First-principles data

We ran r²SCAN on S_O in monoclinic HfO2 (space group P21/c, No. 14) (remark: the host may rearrange around S_O(+6); S_O(+6) may not be converged) and found that its metastable transition level above valence band (+6/+5) is 0.73 eV.
We ran HSE06 on the Si_Al–O_i complex in corundum (Al2O3) and found that its metastable transition level above valence band (-2/-3) is 7.32 eV and its metastable transition level below conduction band (-2/-3) is 0.79 eV.
We ran r²SCAN on interstitial O in HfZrO4 (space group Pc) (an ordered alloy) and found that its metastable transition level above valence band (+1/0) is 0.15 eV, its metastable transition level above valence band (0/-1) is 1.87 eV and its metastable transition level above valence band (-1/-2) is 1.08 eV.
We ran r²SCAN on the N_O–Y_La complex in hexagonal La2O3 (space group P-3m1, No. 164) and found that its metastable transition level above valence band (+1/0) is 1.14 eV.